Computed values

beta-TlNO3 by r²SCAN -> ab-plane hole mass 28 mₑ, hole mass parallel to the c-axis 9.8 mₑ
Al2S3 in Cc, no. 9 by r²SCAN -> valence-band hole effective mass at an angle of 11° to c 0.77 mₑ, hole effective mass at 11° from the a* axis 5.4 mₑ, m_h* along b 6.1 mₑ